Calculated properties

La2MnO5 (P21/c) / r²SCAN+U / K0: 135 GPa
Sc2MnCo3 (P63/mmc) / r²SCAN+SOC / Co orbital moment for magnetization along the c axis: 0.072 μ_B / orbital moment of Co for a-axis magnetisation: 0.068 μ_B
thallium tellurite (Tl2TeO3) (P21/c) / r²SCAN+rVV10 / C11: 47.6 GPa / C12: 24.9 GPa / C13: 11.7 GPa / C22: 40.6 GPa / C23: 21.4 GPa / C33: 35.9 GPa
CrFeGe2 (P21) / DFT-r2SCAN / shear modulus μ: 83.5 GPa / modulus of elasticity in tension: 211 GPa / Poisson's ratio (μ): 0.26 / theoretical density: 7.81 g/cc / bulk modulus B: 148 GPa / Ranganathan–Ostoja-Starzewski anisotropy index: 0.03